{"formula": "B8 Ta5 V7", "sg": "Amm2", "xc": "r2SCAN", "unit cell volume [Å³]": 438.8, "number of formula units Z": 2}
{"formula": "Bi1 Mn2 Na3 O6", "sg": "C2", "xc": "r2SCAN", "conventional cell volume (Z = 2) [Å³]": 292.7}
{"formula": "Ba2 Cu1 Ge6 Ni1", "sg": "Amm2", "xc": "HSE06", "volume of the conventional unit cell [Å³]": 414.4, "number of atoms in the cell": 20}
{"formula": "Pb1 Pd3", "sg": "I4/mmm", "xc": "r2SCAN", "volume of the unit cell [Å³]": 134.5, "number of formula units Z": 2}
{"formula": "B2 Nb1 Ni1", "sg": "Pnma", "xc": "r2SCAN", "cell volume (Z = 4) [Å³]": 153.0}
{"formula": "Bi1 F1 O3 Te1", "sg": "P2₁", "xc": "r²SCAN+D4", "cell volume V [Å³]": 185.0, "number of formula units Z": 2}
{"formula": "o-Ni₄B₃", "xc": "r²SCAN-L", "cell volume [Å³]": 234.4, "number of formula units Z": 4}
{"formula": "Cu8 O40 Sb1 Ti15", "sg": "P1", "xc": "r2SCAN", "cell volume (Z = 1) [Å³]": 682.2, "volume per atom [Å³]": 10.66}
{"formula": "Pd7P", "sg": "Aea2", "xc": "r2SCAN", "unit-cell volume [Å³]": 476.8, "number of atoms in the cell": 32}
{"formula": "Au5 Ba5 Zn2", "sg": "C2/m", "xc": "r2SCAN", "cell volume (24 atoms) [Å³]": 743.3}
{"formula": "Bi1 Cs1 Na2", "sg": "Fm3̄m", "xc": "HSE06", "cell volume [Å³]": 553.8, "number of formula units Z": 4, "volume per atom [Å³]": 34.61}
{"formula": "Al1 Rh3", "sg": "Pm3̄m", "xc": "HSEsol+SOC", "unit cell volume (Z = 1) [Å³]": 52.92, "volume per atom [Å³]": 13.23}
{"formula": "C4 Mo1 W3", "sg": "P6̄m2", "xc": "r2SCAN", "conventional cell volume (8 atoms) [Å³]": 83.20}
{"formula": "Al1 Nb1 Ta1", "sg": "Imma", "xc": "HSE06", "unit cell volume [Å³]": 210.1, "number of atoms in the cell": 12}
{"formula": "Cd1 F2 I2 Rb2", "sg": "I4/mmm", "xc": "SevenNet-0+D3(BJ) (machine-learned potential)", "unit-cell volume (Z = 2) [Å³]": 400.7}
{"formula": "O8 Ti1 Zr3", "sg": "Pm3̄m", "xc": "MACE-MPA-0 (machine-learned potential)", "unit cell volume (12 atoms) [Å³]": 131.6}
{"formula": "Hf1 O6 V2", "sg": "C2/m", "xc": "r²SCAN+U", "conventional cell volume [Å³]": 245.0, "number of formula units Z": 2}
{"formula": "InVO4", "sg": "Cmcm", "xc": "PET-OMat-S (machine-learned potential)", "unit cell volume [Å³]": 344.6, "number of atoms in the cell": 24}
{"formula": "B3Al3N4P2", "sg": "Cm", "xc": "PET-OMat-S (machine-learned potential)", "unit-cell volume [Å³]": 262.0, "number of atoms in the cell": 24}
{"formula": "Rb2K2CdP2", "sg": "R-3m", "xc": "PBEsol", "unit cell volume (hexagonal axes, Z = 3) [Å³]": 779.9}
{"formula": "Au1 S1 Sn2", "sg": "R3̄m", "xc": "r2SCAN", "cell volume V (hexagonal axes) [Å³]": 274.6, "number of atoms in the cell": 12, "volume per atom [Å³]": 22.88}
{"formula": "PbI2", "sg": "P31c", "xc": "PBE", "cell volume V [Å³]": 859.9, "number of formula units Z": 6}
{"formula": "Y2Pd4GaSi3", "sg": "P-4m2", "xc": "r2SCAN", "cell volume V (Z = 1) [Å³]": 173.5, "volume per atom [Å³]": 17.35}
{"formula": "wurtzite ZnO", "xc": "r²SCAN+rVV10", "cell volume V (4 atoms) [Å³]": 46.80}